DFT results

Compound	Space group	Case	Theory	Remark	Energy of substitution [eV]
NbIr	#51	Nb-site Cu (site 2 of 2), site fraction 1/12	vdW-DF3-opt2	doubtful: it includes the strain energy of another functional's geometry	1.13